anti-K2NiF4-type Ca₄Sb₂O by an optimally tuned hybrid (PBE-based) -> tuned share of exact exchange at short range 33.8 %, spread of the Wannier function that it's tuned on 3.68 Å²